Simulation summary

formula  space group  measured  method  result
tetragonal AgGeInTe4  I-4  -  r²SCAN and r²SCAN+rVV10  refractive indices for light polarised (across c) 3.336; refractive indices for light polarised (along c) 3.344
Na2UTeO7  Ama2  -  r²SCAN  refractive indices for light polarised (along a) 1.958; refractive indices for light polarised (along b) 1.975; refractive indices for light polarised (along c) 1.861
CuAu-ordered copper aluminum sulfide  -  CuAlS2 (chalcopyrite, I-42d): refractive index 2.4  r²SCAN  refractive indices for light polarised (across c) 2.411; refractive indices for light polarised (along c) 2.489
ZnInAlTe2Se2  P1  -  r²SCAN and r²SCAN+rVV10  refractive indices for light polarised (at θ = 70° from z and φ = 170° from x) 2.676; refractive indices for light polarised (at θ = 49° from z and φ = 62° from x) 2.690; refractive indices for light polarised (at θ = 47° from z and φ = −81° from x) 2.746
Ag2Al2Te3Se  C2  -  r²SCAN  refractive indices for light polarised (at θ = 78° from z and φ = 0° from x) 2.668; refractive indices for light polarised (at θ = 12° from z and φ = 180° from x) 2.710; refractive indices for light polarised (along b) 2.710
hexagonal IO6RbSn  P6_322  -  r²SCAN  refractive indices for light polarised (across c) 1.754; refractive indices for light polarised (along c) 1.531
triclinic In2Se2Te2Zn  P1  -  r²SCAN  refractive indices for light polarised (at θ = 46° from z and φ = 108° from x) 2.768; refractive indices for light polarised (at θ = 78° from z and φ = 7° from x) 2.779; refractive indices for light polarised (at θ = 46° from z and φ = −95° from x) 2.881
tetragonal CuInSiTe4  I-4  -  r²SCAN and r²SCAN+rVV10  refractive indices for light polarised (across c) 3.124; refractive indices for light polarised (along c) 3.126